Computed values

BaCaS2O8 (No. 164) was studied in r²SCAN, where its hydrostatic pressure coefficient of the energy gap equals 30.1 meV/GPa, its calculated slope of Eg versus the natural logarithm of volume equals -1.72 eV, its calculated slope of the minimum direct gap vs. ln(V/V0) equals -1.72 eV and its bulk modulus under hydrostatic loading equals 57.4 GPa.

Within r²SCAN, CsCl-type CdCa is found to have a plasma frequency ωp of 6.58 eV, an RMS Fermi velocity of 8.84 ×10⁵ m/s and a bulk resistivity × electron mean free path of 10.5 ×10⁻¹⁶ Ω m².

amorphous In75Si25 oxide was studied in r²SCAN (remark: a learned potential made the glass), where its dielectric constant κ (static) equals 12.257.

AlGa2AgLa (No. 119) was studied in SevenNet-0 (machine-learned potential), where its bulk modulus B0 equals 72 GPa.

Within r²SCAN, SnZnSc (No. 194) (remark: metallic, and in good metals electrons carry most of the heat) is found to have a κe (Wiedemann–Franz, 300 K) of 29 W m⁻¹ K⁻¹, a Pugh ratio (K/G) of 1.65, a vl of 4.66 km/s, a transverse speed of sound of 2.70 km/s, an average elastic wave velocity vm of 3.00 km/s, a characteristic Debye temperature Θ of 325 K and a minimum lattice contribution to the thermal conductivity of 0.74 W m⁻¹ K⁻¹.

Within HSE, Nb2Mg4O9 (No. 165) is found to have a calculated band gap of 5.27 eV.

WRuO5 (No. 4) was studied in r²SCAN+rVV10, where its maximum on-site magnetic moment equals 0.94 μB, its net magnetization equals 0.00 T, its absolute DOS spin polarization at EF equals 0.00 % and its lowest energy among non-FM spin configurations, referenced to FM equals -41 meV per magnetic atom.

Within r²SCAN, W4Ir5Zn (P4/mmm) is found to have a N(EF) including spin-orbit coupling of 0.42 per eV per atom and a cohesive energy including spin-orbit coupling of 6.68 eV per atom.

Within r²SCAN+rVV10, Fr3Pu2Cl8 (P-1) is found to have a distance to the convex hull of 33 meV atom⁻¹, a crystallographic density Dx of 5.10 g/cm3 and a ΔHf (incl. SOC) of -2.327 eV per atom.

Within r²SCAN, AlPtIrTi (No. 119) is found to have a zz component of the Ti electric-field-gradient tensor in its principal axis system of -0.73 ×10²¹ V/m², a Ti-site field-gradient asymmetry parameter of 0.00, a Ti quadrupolar coupling constant CQ (absolute value) of 4.37 MHz, a max. NQR freq. (Ti) of 0.937 MHz, a zz component of the Al electric-field-gradient tensor in its principal axis system of 0.62 ×10²¹ V/m² and an Al-site field-gradient asymmetry parameter of 0.00.

Zr2Si (dizirconium silicide) (No. 140) was studied in r²SCAN, where its thermal pressure coefficient along the a axis at 300 K equals 2.4 MPa/K, its b-axis thermal pressure coefficient at 300 K equals 2.4 MPa/K and its temperature derivative of thermal pressure in the c direction at 300 K equals 3.5 MPa/K.

C16H18O4 (No. 14) was studied in r²SCAN+rVV10, where its mh* along a equals 1.6 m0 and its mh* along b equals 3.8 m0.

zircon-type thorium germanate was studied in r²SCAN, where its Pugh ratio (K/G) equals 3.00, its vl equals 5.86 km/s, its transverse speed of sound equals 2.82 km/s, its average elastic wave velocity vm equals 3.17 km/s, its characteristic Debye temperature Θ equals 388 K and its minimum lattice contribution to the thermal conductivity equals 1.1 W m⁻¹ K⁻¹.

Within r²SCAN+rVV10 shifted to the HSE06 gap, Cs2RbBi2Br9 (P321) is found to have a n(0) of 2.05, an optical dielectric constant of 4.21, a RI at 589 nm of 2.18, a long-wavelength refractive-index anisotropy of 0.000, a 589 nm birefringence of 0.006 and an Abbe number Vd of 11.

Within r²SCAN, Gd3ONTe2 (No. 62) is found to have a distance to the convex hull of 0.0 meV atom⁻¹, a cohesion energy of 5.75 eV per atom, a crystallographic density Dx of 7.47 g/cm3 and a ΔHf (incl. SOC) of -2.280 eV per atom.

A (11-20) slab of MnNaRb2H6 (No. 164) (5.9 Å thick film) was studied in rev-vdW-DF2, where its CBM depth below vacuum equals 2.14 eV.

Within r²SCAN, the 155Gd Mössbauer spectrum of Gd3Mg3CuIn2 (P-62m) is found to have a δ(Gd) relative to the SmPd3 source of 0.40 mm/s, a Mössbauer quadrupole coupling of gadolinium of -3.90 mm/s and a zz component of the Gd electric-field-gradient tensor in its principal axis system of -8.87 ×10²¹ V/m².

Within HSE, Cs2OsP2 (Ibam) is found to have a calculated band gap of 0.00 eV.

WMoAl2 (P4mm) was studied in r²SCAN, where its calculated band gap including spin-orbit coupling equals 0.00 eV.

A (001) slab of Sb2S3 (antimony(III) sulfide) (No. 12) (S termination above S and Sb, from the bulk band edges) was studied in HSE, where its CBM depth below vacuum equals 4.62 eV.

Within r²SCAN, BeZnSe2 (No. 122) is found to have a second-order elastic constant C11 of 111 GPa, a second-order elastic constant C12 of 53.9 GPa, a second-order elastic constant C13 of 53.4 GPa, a second-order elastic constant C33 of 106 GPa, a second-order elastic constant C44 of 53.7 GPa and a second-order elastic constant C66 of 54.3 GPa.

ordered ZrSe0.5S0.5 (No. 164) was studied in r²SCAN, where its formation energy from the elements equals -1.61 eV per atom.

Within r²SCAN+U, TiScO3 (No. 148) is found to have a Ti quadrupolar coupling constant CQ (absolute value) of 41.7 MHz, a max. NQR freq. (Ti) of 8.94 MHz, a zz component of the O electric-field-gradient tensor in its principal axis system of -2.02 ×10²¹ V/m², an O-site field-gradient asymmetry parameter of 0.15, an O quadrupolar coupling constant CQ (absolute value) of 1.25 MHz and a max. NQR freq. (O) of 0.374 MHz.

Within r²SCAN+rVV10, Nb2AlC(0001) deposited on NbGe2(0001) is found to have a W_sep of 4.51 J m-2, a shortest interatomic distance across the interface of 2.56 Å and a Φ(film) − Φ(substrate) of 0.407 eV.